First-principles data

We ran r²SCAN on Ti2Pd2SiGe (P21/m) (2 + 2 superlattice) (remark: doubtful: the average over energy may be far from the value at the Fermi level itself, and can even change the other way) and found that its N(E) within ~0.4 eV of EF is 0.409 states/eV per atom.
We ran r2SCAN+rVV10 on monoclinic NpLi3Br8 (No. 12) and found that its E_above_hull is 95 meV/atom, its cohesive energy (E_coh) is 3.27 eV atom⁻¹ and its crystal density is 4.49 g/cc.
When a film of Ca2Ge(001) on SrMg2As2(10-11) is calculated with r2SCAN+rVV10, the work per unit area to separate the interface into two free surfaces is 0.930 J/m^2, the minimum interfacial distance is 2.65 Å and the interfacial dipole is 0.00806 eV.
When the (101) surface of PuRuB2 (Pnma) (ending in Ru over 2 Pu) is calculated with r²SCAN, the local magnetic moment of the topmost Pu atoms is 4.77 μB.
When Cs2SnCl6 (I4/mmm) (started as P21/c) is calculated with PBEsol+D3(BJ) (remark: doubtful: it includes the strain energy of another functional's geometry), the E − E(Fm-3m) is 0.01 meV/atom.
We ran SOGGA on tetragonal Cu5MoNbTi (No. 123) and found that its V/N is 13.1 Å^3/atom.
We ran r2SCAN+rVV10 on monoclinic PuLa2Na3Se6 (No. 12) and found that its E_above_hull is 1 meV/atom, its cohesive energy (E_coh) is 4.58 eV atom⁻¹, its crystal density is 5.36 g/cc and its formation energy E_f calculated with spin–orbit coupling (SOC) is -1.922 eV atom⁻¹.
We ran r2SCAN+rVV10 with HSE06 band edges on Bi2TeO5(100)/rhombohedral MoS2(0001) and found that its VBM of the film relative to the substrate is -0.47 eV and its CBM of the film relative to the substrate is 1.20 eV.
We ran r²SCAN on body-centered tetragonal erbium rhodium boride and found that its average Bader volume per Er atom is 13.7 Å³, its average Bader volume per Rh atom is 14.8 Å³ and its average Bader volume per B atom is 7.7 Å³.
When HP1-silicon disulfide (No. 14) (ε_[010] = +0.8%, uniaxial) is calculated with rVV10, the frequency of the lowest Γ-point optical mode (negative values denote imaginary frequencies) is 80.27 cm⁻¹.
When trigonal RuHg3O2F6 (No. 164) is calculated with r2SCAN+rVV10, the Hg 5d orbital occupancy per atom is 9.8, the DOS-weighted average of E − E_VBM over occupied Hg 5d states is -6.21 eV, the Ru 4d orbital occupancy per atom is 5.6, the DOS-weighted average of E − E_VBM over occupied Ru 4d states is -4.00 eV, the O 2p orbital occupancy per atom is 5.1 and the DOS-weighted average of E − E_VBM over occupied O 2p states is -4.25 eV.
When monoclinic IrZnBa3O6 (No. 15) is calculated with r²SCAN, the zz component of the Zn electric-field-gradient tensor in its principal axis system is -7.79 ×10²¹ V/m², the ηQ(Zn) is 0.85, the Zn NQCC (absolute value) is 23.0 MHz and the Zn NQR frequency ν_NQR (highest line) is 6.23 MHz.